r2SCAN gives orthorhombic YCuZn3 (Cmcm, No. 63) an average volume per atom of 17.2 Å3/atom.

TPSS gives tetragonal Sr3PbSe4 (P4/mmm, No. 123) a theoretical energy gap of 1.40 eV.

r2SCAN+rVV10 predicts that trigonal Ba(SH)2 (P-3m1, No. 164) has an absolute value of the nuclear quadrupole coupling constant of hydrogen of 0.157 MHz, a highest ν_NQR(H) of 0.118 MHz, a S-site Vzz of 16.8 ×10²¹ V/m², an EFG asymmetry parameter η at the S site of 0.00, an absolute value of the nuclear quadrupole coupling constant of sulfur of 28.2 MHz and a highest ν_NQR(S) of 14.1 MHz.

r2SCAN predicts that tetragonal ScVSi (P4/nmm, No. 129) has an interband contribution to ε2 at 3 eV of 12 and an interband contribution to ε2 at 5 eV of 4.9.

r2SCAN gives tetragonal La3TaPd12 (P4/mmm, No. 123) a bulk resistivity times mean free path along the axis where the product is largest of 55.7 ×10⁻¹⁶ Ω m².

r2SCAN predicts that triclinic NaEuP3O9 (P-1, No. 2) has an absolute value of the nuclear quadrupole coupling constant of europium of 275 MHz and a highest ν_NQR(Eu) of 81.0 MHz.

PBEsol predicts that tetragonal K2MgSnSe4 (I-4, No. 82) has an average volume per atom of 31.0 Å3/atom.

r2SCAN+rVV10 predicts that monoclinic RuCuAl4 (C2/m, No. 12) has a D(E) averaged from about 0.2 eV below to about 0.2 eV above EF of 0.204 states/eV per atom.

r2SCAN+rVV10 gives Rb2LiAlAs2 (Ibam) an effective hole mass along the crystallographic c axis of 1.1 m_0, a hole eff. mass (a direction) of 1.5 m_0 and a hole effective mass along the b axis of 31 m_0.

r2SCAN and r2SCAN+rVV10 predicts that rhombohedral GeAs2Se4 (R-3m, No. 166) (remark: has imaginary modes) has an ε_inf of 32.6, a RI of 5.71, a birefringence of 1.799, a reflectance R (hν < Eg) of 0.493, an electronic contribution to the polarizability of 34.6 Å³ per formula unit and a max. polar LO freq. of 236 cm^-1.

r2SCAN predicts that rhombohedral TiIrO3 (R3c, No. 161) has a D(E) averaged from about 0.2 eV below to about 0.2 eV above EF of 0.513 states/eV per atom, a spin polarization around the Fermi energy of 99.37 % and a maximum atom-resolved spin moment of 0.635 μ_B.

r2SCAN+U+rVV10 gives triclinic RbLi2MnCl6 (P1, No. 1) a Rb 4p orbital occupancy per atom of 6.0, a mean energy of the filled rubidium 4p states measured from the valence band edge of -8.66 eV, a Mn 3d orbital occupancy per atom of 5.0, a mean energy of the filled manganese 3d states measured from the valence band edge of -3.66 eV, a Cl 3p orbital occupancy per atom of 5.6 and a mean energy of the filled chlorine 3p states measured from the valence band edge of -1.78 eV.